W3MoS4Te4 (Pm, #6) was studied in r2SCAN+D3(BJ), where its cell volume V equals 267.0 Å³ and its number of formula units Z equals 1. intermetallic Y3Ag (Pnma, #62) was studied in r²SCAN, where its cell volume V equals 465.6 Å³ and its number of formula units Z equals 4. intermetallic Zr4PdPt (P4/mmm, #123) was studied in r2SCAN+SOC, where its cell volume V (Z = 1) equals 119.9 Å³. the titanium molybdenum carbide TiMoC (R3m, #160) was studied in WC, where its cell volume V (hexagonal axes, Z = 3) equals 112.4 Å³. Within r²SCAN, the lithium silver selenide Li5AgSe3 (C2/c, #15) is found to have a cell volume V (Z = 4) of 670.7 Å³ and a volume per atom of 18.63 Å³. the barium copper bismuth selenide BaCuBiSe3 (P2_1/m, #11) was studied in r²SCAN, where its cell volume V equals 339.5 Å³ and its number of atoms in the cell equals 12. W2CoIrNi2Si6 (Fmm2, #42) was studied in HISS, where its cell volume V equals 669.7 Å³ and its number of atoms in the cell equals 48. Cu3AgGe2S4Te2 (P1, #1) was studied in r2SCAN+D3(BJ), where its cell volume V equals 257.4 Å³ and its number of formula units Z equals 1. Within r2SCAN+rVV10, the bismuth gallium telluride Bi3GaTe6 (P2_1/m, #11) is found to have a cell volume V of 1380 Å³ and a number of formula units Z of 4. the cerium platinum antimonide CePtSb (F-43m, #216) was studied in r2SCAN+rVV10, where its cell volume V (Z = 4) equals 304.7 Å³. the scandium aluminum fluoride ScAl2F9 (P-3m1, #164) was studied in r2SCAN+D3(BJ)-ATM, where its cell volume V (12 atoms) equals 156.4 Å³ and its volume per atom equals 13.03 Å³. Zn6Se2STe3 (P31m) was studied in WC, where its cell volume V equals 294.4 Å³ and its number of atoms in the cell equals 12.